Simulation summary

[r²SCAN+rVV10] PtV₂S₆ (platinum vanadium sulfide) [C2/m]: wavelength of the dip in reflectivity = 540 nm, reflectivity at the dip = 37 %
[r²SCAN+rVV10] HfB₂(0001) (P6/mmm) on top of Pt(111) (Fm3̄m): separation work = 6.40 J/m², shortest interfacial contact distance = 2.56 Å, contact potential = -1.05 eV
[r²SCAN + spin-orbit coupling] Fe-Co compound Fe₂Co [Cmcm]: spin contribution to the magnetization = 2.48 T; vs expt.: Fe2Co (phase not stated): saturation magnetisation = 2.43 T (298 K, saturation induction, approximate composition)
[r²SCAN+U] MgMn2(PO4)2F2 [P1]: me* = 4.80 m_0
[HSEsol] CsDyZnTe₃ (cesium dysprosium zinc telluride) [Cmcm] (remark: 4f levels left out): calculated VBM–CBM gap = 2.00 eV; vs expt.: band gap = 2.12 eV (orthorhombic, approximate)
[DFT-r2SCAN] Y-Sc-Al compound YSc₄Al₂ [R3̄m]: Sc–Al nearest-neighbor distance = 2.81 Å, Y–Al nearest-neighbor distance = 3.11 Å
[DFT-r2SCAN] Mn-Ga-Al compound MnGaAl [P4₂/mmc] (remark: doubtful): lowest zone-centre optic mode frequency (negative when imaginary) = 98.66 cm⁻¹
[derived from HSE06 and from an estimate of the branch point (r²SCAN)] GaSiO₃ [I4₁/a]: shifted CNL position E_CNL − EC = -1.776 eV